Simulation summary

Mn5SnO8 (space group C2) | r2SCAN+U shifted to the HSE06 gap | refractive index at 589 nm (at 14° from c) 2.16 | refractive index at 589 nm (along b) 2.42 | refractive index at 589 nm (at 28° from a) 2.41
Ni3TeO6 (space group R3, rhombohedral) | r2SCAN+U | rms displacement along one axis at 0 K (Ni) 0.038 Å | rms displacement along one axis at 0 K (Te) 0.027 Å | rms displacement along one axis at 0 K (O) 0.051 Å
AgAu2PS4 (space group I222) | r2SCAN and r2SCAN+rVV10 (remark: has imaginary modes) | electronic permittivity 6.84 | refractive index 2.62 | birefringence 0.404 | reflectance below the gap 0.200 | electronic polarisability 27.1 Å³ per formula unit | highest polar longitudinal frequency 528 cm-1
LaAgSnTe3 (space group P21/m, monoclinic), p-type transport | HSE06 + spin-orbit coupling | highest power factor over relaxation time (300 K) 3.5 ×10¹⁰ W/(m K² s) | highest power factor over relaxation time (600 K) 8.7 ×10¹⁰ W/(m K² s) | highest power factor over relaxation time (900 K) 14 ×10¹⁰ W/(m K² s)
SrEu(OH)2I2 (space group Cm) | r2SCAN | net magnetic moment 0.88 μB per atom
Mn3Cr3Te2O16 (space group P1) | r2SCAN+U | formation energy -1.74 eV per atom
YInAl (space group P-6m2, hexagonal) | r2SCAN | unscreened plasma energy of free electrons 4.50 eV | least unscreened plasma energy over polarisations 3.89 eV | lowest plasmon 13.45 eV | sunlight absorbed by an opaque piece 43 % | daylight through a 10 nm film 18 % | width of hyperbolic range 0.00 eV
Fe5Co3PtNi (space group P4mm, tetragonal) | EAM (force field) (remark: doubtful: it relaxed to a cell whose proportions differ from the given one's by over 8%) | volume 11.5 Å³ per atom
Pb2ZrTiO6 (space group I4mm), O vacancy, site 2a at 0 0 0.45 | r2SCAN with HSE06 band edges (remark: further charges may be stable) | zero phonon line (hole capture at charge 0) 2.66 eV | relaxation energy (hole capture at charge 0) 0.79 eV | mean phonon energy (hole capture at charge 0) 40 meV | classical barrier to nonradiative capture (hole capture at charge 0) 1.12 eV | emission peak if radiative (hole capture at charge 0) 1.88 eV | emission width at 300 K (hole capture at charge 0) 0.52 eV
CsLiSiAs2 (space group Cmme, orthorhombic) | r2SCAN+rVV10 shifted to the HSE06 gap | refractive index at 589 nm (along a) 3.25 | refractive index at 589 nm (along b) 2.69 | refractive index at 589 nm (along c) 2.94
YPtAl (space group P21/m, monoclinic) | r2SCAN | electrons per atom (filled shells, Y 4d) 2.0 | band centre from the Fermi level (filled shells, Y 4d) -2.71 eV | electrons per atom (filled shells, Pt 5d) 9.0 | band centre from the Fermi level (filled shells, Pt 5d) -3.91 eV | electrons per atom (filled shells, Al 3p) 2.3 | band centre from the Fermi level (filled shells, Al 3p) -3.12 eV
Ba2SrAl2MoO9 (space group P-3m1, trigonal) | r2SCAN | formation energy -3.00 eV per atom
Ti2(PO4)2(SO4) (space group Cc, monoclinic) | r2SCAN | electrons per atom (filled shells, O 2p) 4.9 | band centre from the valence band top (filled shells, O 2p) -3.01 eV
CaPb3I2Br6 (space group C2/m, monoclinic) | r2SCAN+rVV10 | energy above hull 47 meV/atom | cohesive energy 3.18 eV/atom | density 5.17 g/cm³ | formation energy with spin-orbit coupling -1.170 eV/atom
Mg3Ag6Ga (space group P21/m, monoclinic) | r2SCAN | states at the Fermi level per eV per atom of its element (Ag 4d) 0.034 | states at the Fermi level per eV per atom of its element (Ga 4s) 0.13 | states at the Fermi level per eV per atom of its element (Ga 4p) 0.42
InBiPo (space group Pnma) | r2SCAN+rVV10 | band centre from the valence band top (filled shells, Bi 6p) -2.19 eV | electrons per atom (filled shells, Po 6p) 4.2 | band centre from the valence band top (filled shells, Po 6p) -2.66 eV